Simulation summary

Q: What does r2SCAN+DMFT at 600 K with a fixed double counting give for TaMn2C2 [R-3m] (double counting: fixed, bands: r2scan, kelvin: 600)?
A: The magnetic ions' share of the states at the poorer edge of the gap by DMFT, taken as 0 if there is no gap or a wide band sets it is 0.00 %.

Q: What does r2SCAN+U shifted to the HSE06 gap give for NaMnPdO4 [Imma, #74]?
A: The refractive index at 589 nm (along a) is 2.49, the refractive index at 589 nm (along b) is 2.73 and the refractive index at 589 nm (along c) is 2.44.

Q: What does r2SCAN give for TaCr3Pt12 [P4/mmm, #123]?
A: The mean Bader charge (Ta) is 1.88 e, the mean Bader charge (Cr) is 1.17 e and the mean Bader charge (Pt) is -0.45 e.

Task: estimate the r2SCAN result for Y2Zr2O7 [Fd-3m].
Answer: static permittivity 40.2

Task: estimate the PBEsol+DMFT result for MoSnTe4 [Cmc21, #36] (lattice fixed to that of ZrSnTe4).
Answer: largest lasting moment of a d shell in the paramagnet 0.966 μB and largest instantaneous moment of a d shell 1.954 μB

Task: estimate the r2SCAN result for Sr2Pt4ZnGa3 [P-4m2, #115].
Answer: interband ε2 (3 eV) 8.2 and interband ε2 (5 eV) 4.3

Task: estimate the r2SCAN with HSE06 band edges result for a Cu monovacancy (V_Cu) in LiCuCO3 [P21/c, #14] (in the growth environment that most promotes this defect) (remark: further charges may be stable).
Answer: formation energy with Fermi level in mid gap -0.65 eV

Task: estimate the r2SCAN + spin-orbit coupling result for calcium telluride (CaTe) [P63/mmc, #194].
Answer: valence spin splitting 0.00 meV, valence spin splitting coefficient α 0.00 eV Å, conduction spin splitting 0.00 meV and conduction spin splitting coefficient α 0.00 eV Å

Task: estimate the PET-OMat-S (machine-learned potential) result for Mg3AuAl3Si2 [P-62m, #189].
Answer: shear modulus (Hill average) 38.29 GPa, Young's modulus (Hill average) 98.80 GPa, elastic constant C11 134.3 GPa, elastic constant C12 56.40 GPa, elastic constant C13 48.01 GPa and elastic constant C33 133.2 GPa

Task: estimate the r2SCAN shifted to the HSE06 gap result for CaAl2O(BO3)2 [R-3c, #167].
Answer: refractive index at long wavelengths 1.53, electronic permittivity 2.35, refractive index at 589 nm 1.54, birefringence at long wavelengths 0.044, birefringence at 589 nm 0.046 and Abbe number 72

Q: What does r2SCAN give for Pd4Cu3Ge [I4/mmm] (remark: elastically unstable)?
A: The density is 10.6 g/cm³.

Q: What does r2SCAN with HSE06 band edges give for F on O's site in KNb3O8 [Cmcm] (site 8f at 0 0.43 0.56) (remark: further charges may be stable)?
A: The transition level above valence band (+1/0) is 3.67 eV.

Task: estimate the r2SCAN result for Sc2P3N7 [P-421m, #113].
Answer: highest phonon frequency 1194 cm-1, highest longitudinal phonon frequency at gamma 1186 cm-1, mean phonon frequency 559 cm-1, Debye temperature of the mean phonon frequency 1073 K, widest phonon gap 81 cm-1 and zero point energy 104.0 meV/atom

Task: estimate the r2SCAN result for NaSr2OsO6 [P21/c, #14].
Answer: quadrupole coupling size (Sr) 28.1 MHz and highest NQR line (Sr) 4.61 MHz

Q: What does the study of a defect (r2SCAN, along one configuration coordinate) give for Pb on Ta's site in Li2TaNbO6 [R3]?
A: The width of the defect's emission band at half its height, at 300 K is 0.69 eV and the defect's Huang-Rhys factor is 21.7.

Task: estimate the r2SCAN result for melilite-type Y2Be2GeO7 (600 K).
Answer: lattice thermal conductivity 2.9 W/(m K), isotopically pure lattice thermal conductivity 2.9 W/(m K), lattice thermal conductivity in 100 nm grains 2.4 W/(m K), lattice thermal diffusivity 0.86 mm²/s, isochoric heat capacity 3.38 MJ/(m³ K) and heat capacity weighted anharmonic linewidth percent of frequency 4.5

Task: estimate the r2SCAN+rVV10 with HSE06 band edges result for the Zr-terminated orthorhombic perovskite-structured CaZrO3(010)/Cu(111) interface.
Answer: electron barrier 2.21 eV

Q: What does r2SCAN give for Zr6O [P-31c]?
A: The energy of formation is -0.88 eV per atom.

Q: What does r2SCAN give for Sr2CaPuO6 [P21/c, #14]?
A: The electron density of states mass is 13 m_e, the effective density of conduction states at 300 K is 1.2e+21 per cm³, the distance to the next conduction band of its spin is 0.00 eV, the distance to the conduction bottom of the other spin is 0.60 eV, the hole mass is 5.8 m_e and the hole density of states mass is 4.6 m_e.

Task: estimate the rVV10 result for Zr3SSeTe4 [P3m1, #156] (+2% biaxial strain parallel to (0001)).
Answer: volume 29.9 Å³ per atom

Q: What does r2SCAN give for BaNb2N4 [Cc, #9]?
A: The electron Frohlich coupling is 2.29, the electron polaron binding is 143 meV, the electron polaron mass is 2.9 m_e, the hole Frohlich coupling is 3.13 and the hole polaron binding is 195 meV.

Q: What does r2SCAN give for Ca2Ni7 [R-3m]?
A: The net moment is 0.33 μB per atom.

Q: What does r2SCAN give for ordered CaTiGe0.25Si0.75O5 [P1, #1]?
A: The electron Frohlich coupling is 4.43, the electron polaron binding is 354 meV, the hole Frohlich coupling is 6.88 and the mean longitudinal polar phonon is 75 meV.

Task: estimate the r2SCAN+rVV10 shifted to the HSE06 gap result for niobium oxide diiodide (NbOI2) [C2, #5].
Answer: theoretical onset above band gap 0.25 eV, onset of direct absorption at 10 per μm 2.85 eV, direct absorption at 589 nm 3.1 per μm and efficiency of an ideal solar cell 0.5 μm thick by direct absorption 20.4 %